DFT results

## RbSb (space group P212121)
HSE06 results
volume of the conventional unit cell (Z = 8): 701.3 Å³

## BiLu2LaO6 (space group Pmc21, no. 26)
r²SCAN results
conventional cell volume (Z = 2): 290.8 Å³

## Sn2SiGeS4Se4 (space group C2, no. 5)
MACE-MPA-0 (machine-learned potential) results
cell volume V (24 atoms): 687.1 Å³

## WKO3 (space group Pm-3m, no. 221)
PBE results
cell volume V: 61.95 Å³
number of formula units Z: 1

## BiAs (space group R3m)
r²SCANh results
unit cell volume (hexagonal axes, Z = 3): 172.1 Å³

## CoNiO2 (space group R-3m, no. 166)
r²SCAN results
unit-cell volume (hexagonal axes): 110.8 Å³
number of formula units Z: 3

## Mn2BaAs2 (space group I4/mmm, no. 139)
r²SCAN results
volume of the conventional unit cell: 233.7 Å³
number of atoms in the cell: 10

## Zn3HgS2Se2 (space group Amm2, no. 38)
MACE-MPA-0+D3(BJ) (machine-learned potential) results
volume of the unit cell: 362.9 Å³
number of atoms in the cell: 16

## FeCs3Se3 (space group Cmce, no. 64)
r²SCAN+rVV10 results
unit-cell volume (56 atoms): 2060 Å³

## Ta2HfO4 (space group I41/amd, no. 141)
PBEsol results
unit cell volume: 304.8 Å³
number of atoms in the cell: 28
volume per atom: 10.88 Å³

## Hf5NbC3 (space group P31m)
PET-OMAD-S (machine-learned potential) results
unit-cell volume (Z = 1): 141.5 Å³

## InNa5O4 (space group C2/m, no. 12)
vdW-DF-cx results
unit-cell volume (20 atoms): 316.5 Å³

## NbHf (space group Fd-3m, no. 227)
rev-vdW-DF2 results
conventional cell volume: 313.8 Å³
number of atoms in the cell: 16

## Al2LaGe2 (space group P-3m1, no. 164)
r²SCAN results
cell volume V (5 atoms): 112.4 Å³

## Bi4InBa2 (space group I4/mmm, no. 139)
r²SCAN+rVV10 results
unit cell volume: 509.5 Å³
number of formula units Z: 2

## Co4Ag3Si4 (space group I-43m, no. 217)
r²SCAN results
volume of the unit cell: 319.3 Å³
number of formula units Z: 2
volume per atom: 14.52 Å³

## Rb2NH2Cl (space group Cmcm, no. 63)
r²SCAN+rVV10 results
volume of the conventional unit cell (Z = 4): 463.0 Å³

## Ru2NbZr (space group Fm-3m, no. 225)
r²SCAN results
unit cell volume (16 atoms): 263.8 Å³

## ordered Ta0.5Nb0.5C (space group P4/mmm, no. 123)
SevenNet-0 (machine-learned potential) results
unit cell volume (4 atoms): 45.37 Å³
volume per atom: 11.34 Å³

## Ru3Nb (space group Pmm2, no. 25)
PBEsol results
unit cell volume (Z = 1): 57.20 Å³

## SnMgPb2S4 (space group Pmm2, no. 25)
PET-MAD-S 1.6 (machine-learned potential) results
unit-cell volume: 193.3 Å³
number of formula units Z: 1

## PbMgCl2Br2 (space group Cm, no. 8)
PBE+D3(BJ) results
unit cell volume (Z = 2): 342.3 Å³

## MnNaAs (space group P4/nmm, no. 129)
rev-vdW-DF2 results
remark: not the ground state
unit cell volume: 106.2 Å³
number of formula units Z: 2

## U4BeSi3 (space group Pm)
r²SCAN results
conventional cell volume (8 atoms): 146.6 Å³

## Cd4Au2Mg5 (space group C2/m, no. 12)
r²SCAN results
unit cell volume: 435.8 Å³
number of atoms in the cell: 22

## Cu2Ag2Ba2Se3S (space group Cm, no. 8)
MACE-MPA-0 (machine-learned potential) results
unit cell volume: 499.6 Å³
number of atoms in the cell: 20

## antiperovskite Mg3NAs (space group Pm-3m, no. 221)
PBEsol results
volume of the conventional unit cell: 74.54 Å³
number of atoms in the cell: 5

## Mn3YO5 (space group P3m1, no. 156)
r²SCAN results
cell volume: 114.7 Å³
number of atoms in the cell: 9

## In3Cu (space group P4/mmm, no. 123)
MACE-MPA-0 (machine-learned potential) results
cell volume V: 90.21 Å³
number of atoms in the cell: 4

## L12 Co3Ta (space group Pm-3m, no. 221)
MACE-MPA-0 (machine-learned potential) results
unit cell volume (4 atoms): 48.78 Å³

## luzonite-type InGa3P4 (space group P-43m)
PBEsol results
conventional cell volume: 171.0 Å³
number of atoms in the cell: 8

## rock-salt CaS (space group Fm-3m)
PBE+D3 results
volume of the unit cell: 183.5 Å³
number of formula units Z: 4
volume per atom: 22.94 Å³